Simulation summary

Calculations on Rb2UAs2S6 (C2/m) with r2SCAN+rVV10 yield a unit cell volume of 647.0 Å³ and a number of atoms in the cell of 22. Calculations on In<sub>2</sub>AlAsSb<sub>2</sub> (#44) with HSE06 yield a unit cell volume of 368.3 Å³ and a number of atoms in the cell of 12. With r2SCAN+D4, we obtain for 1T-titanium(IV) telluride (#164) a unit cell volume (Z = 1) of 83.07 Å³. Calculations on strontium hafnium zirconium oxide (Sr<sub>2</sub>HfZrO<sub>6</sub>) (#38) with SevenNet-0 (machine-learned potential) yield a unit cell volume (20 atoms) of 291.0 Å³. Calculations on ruthenium cobalt silicide (RuCoSi<sub>2</sub>) (#123) with PW91 yield a unit cell volume (Z = 1) of 47.52 Å³ and a volume per atom of 11.88 Å³. Calculations on Ru<sub>3</sub>Pt intermetallic (#187) with r2SCAN yield a unit cell volume of 55.88 Å³ and a number of atoms in the cell of 4. With r2SCAN, we obtain for magnesium silicide (MgSi<sub>5</sub>) (#57) a unit cell volume (72 atoms) of 1486 Å³. With PBE, we obtain for LuPdGa intermetallic (#189) a unit cell volume (Z = 3) of 172.0 Å³.